DFT results

At the DFT (PBEsol) level, SnBa4Br10 in I4/m shows a cell volume V of 1059 Å³ and a number of atoms in the cell of 30.
According to r2SCAN meta-GGA, ZnPdTi2 in I4/mmm has a cell volume V of 121.8 Å³ and a number of atoms in the cell of 8.